DFT results

With r2SCAN+SOC, we obtain for holes in GaAl4P5 (Imm2) a Seebeck coefficient at 900 K (doping 1e+18 per cm³) of 721 μV/K, a Seebeck coefficient at 900 K (doping 1e+19 per cm³) of 522 μV/K, a Seebeck coefficient at 900 K (doping 1e+20 per cm³) of 326 μV/K and a Seebeck coefficient at 900 K (doping 1e+21 per cm³) of 143 μV/K.